Calculated properties

r²SCAN predicts that La2Cu3InGa4 in P-4m2 has a field gradient Vzz (La) of 6.99 ×10²¹ V/m², a field gradient's asymmetry (La) of 0.44, a quadrupole coupling size (La) of 34.8 MHz, a highest NQR line (La) of 7.32 MHz, a field gradient Vzz (In) of -7.40 ×10²¹ V/m² and a field gradient's asymmetry (In) of 0.00.

r2SCAN+rVV10 gives Rb2VS3 in C2/m a field gradient Vzz (V) of 5.47 ×10²¹ V/m², a field gradient's asymmetry (V) of 0.63, a quadrupole coupling size (V) of 6.88 MHz and a highest NQR line (V) of 1.41 MHz.